Simulation summary

the lithium copper bromide Li2Cu2Br5 in P-1, no. 2 was studied in r²SCAN+rVV10 shifted to the HSE06 gap, where its direct optical absorption onset E_onset at 10 μm⁻¹ equals 0.80 eV and its ideal solar cell efficiency for a 0.5 μm thick absorber with direct absorption only equals 22.6 %.
Cl6Fr2Po in Fm-3m, no. 225 was studied in r²SCAN+rVV10 shifted to the HSE06 gap, where its direct optical absorption onset E_onset at 10 μm⁻¹ equals 4.37 eV, its direct absorption coefficient at 589 nm equals 0.00 per μm and its ideal solar cell efficiency for a 0.5 μm thick absorber with direct absorption only equals 0.0 %.
Cs3NaOs2O9 in P63/mmc was studied in r²SCAN shifted to the HSE06 gap, where its direct optical absorption onset E_onset at 10 μm⁻¹ equals 0.99 eV and its ideal solar cell efficiency for a 0.5 μm thick absorber with direct absorption only equals 22.2 %.
Cs2LiCeF6 in Fm-3m was studied in r²SCAN+U shifted to the HSE06 gap, where its direct optical absorption onset E_onset at 10 μm⁻¹ equals 6.68 eV, its direct absorption coefficient at 589 nm equals 0.00 per μm and its ideal solar cell efficiency for a 0.5 μm thick absorber with direct absorption only equals 0.0 %.
the lithium scandium sulfide LiSc5S8 in F-43m, no. 216 was studied in r²SCAN shifted to the HSE06 gap, where its direct optical absorption onset E_onset at 10 μm⁻¹ equals 3.53 eV, its direct absorption coefficient at 589 nm equals 0.00 per μm and its ideal solar cell efficiency for a 0.5 μm thick absorber with direct absorption only equals 3.2 %.
pyrochlore O7Pt2Y2 was studied in r²SCAN shifted to the HSE06 gap, where its direct optical absorption onset E_onset at 10 μm⁻¹ equals 4.55 eV, its direct absorption coefficient at 589 nm equals 0.00 per μm and its ideal solar cell efficiency for a 0.5 μm thick absorber with direct absorption only equals 0.5 %.
the sodium rhodium fluoride Na6RhF12 in P-1, no. 2 was studied in r²SCAN shifted to the HSE06 gap, where its direct optical absorption onset E_onset at 10 μm⁻¹ equals 0.79 eV and its ideal solar cell efficiency for a 0.5 μm thick absorber with direct absorption only equals 21.5 %.
the cesium calcium tin chloride Cs2CaSnCl6 in Fm-3m, no. 225 was studied in r²SCAN+rVV10 shifted to the HSE06 gap, where its direct optical absorption onset E_onset at 10 μm⁻¹ equals 4.68 eV, its direct absorption coefficient at 589 nm equals 0.00 per μm and its ideal solar cell efficiency for a 0.5 μm thick absorber with direct absorption only equals 0.0 %.
the francium silver indium fluoride Fr2AgInF6 in Fm-3m, no. 225 was studied in r²SCAN shifted to the HSE06 gap, where its direct optical absorption onset E_onset at 10 μm⁻¹ equals 6.76 eV, its direct absorption coefficient at 589 nm equals 0.00 per μm and its ideal solar cell efficiency for a 0.5 μm thick absorber with direct absorption only equals 0.0 %.
Within r²SCAN+U shifted to the HSE06 gap, lithium chromite (LiCrO2) in Fd-3m, no. 227 is found to have a direct optical absorption onset E_onset at 10 μm⁻¹ of 5.33 eV, a direct absorption coefficient at 589 nm of 0.00 per μm and an ideal solar cell efficiency for a 0.5 μm thick absorber with direct absorption only of 0.0 %.
K6SrI8 in Fm-3m was studied in r²SCAN+rVV10 shifted to the HSE06 gap, where its direct optical absorption onset E_onset at 10 μm⁻¹ equals 5.80 eV, its direct absorption coefficient at 589 nm equals 0.00 per μm and its ideal solar cell efficiency for a 0.5 μm thick absorber with direct absorption only equals 0.0 %.
the barium ruthenium hydride Ba2RuH6 in Fm-3m, no. 225 was studied in r²SCAN shifted to the HSE06 gap, where its direct optical absorption onset E_onset at 10 μm⁻¹ equals 4.76 eV, its direct absorption coefficient at 589 nm equals 0.00 per μm and its ideal solar cell efficiency for a 0.5 μm thick absorber with direct absorption only equals 0.9 %.
K2S2SeTi in Cmcm, no. 63 was studied in r²SCAN+rVV10 shifted to the HSE06 gap, where its direct optical absorption onset E_onset at 10 μm⁻¹ equals 2.16 eV and its ideal solar cell efficiency for a 0.5 μm thick absorber with direct absorption only equals 24.4 %.
Within r²SCAN shifted to the HSE06 gap, the gold fluoride Au2F5 in C2/c, no. 15 is found to have a direct optical absorption onset E_onset at 10 μm⁻¹ of 0.96 eV and an ideal solar cell efficiency for a 0.5 μm thick absorber with direct absorption only of 24.4 %.
the lithium scandium fluoride Li4ScF7 in F-43m, no. 216 was studied in r²SCAN shifted to the HSE06 gap, where its direct optical absorption onset E_onset at 10 μm⁻¹ equals 9.69 eV, its direct absorption coefficient at 589 nm equals 0.00 per μm and its ideal solar cell efficiency for a 0.5 μm thick absorber with direct absorption only equals 0.0 %.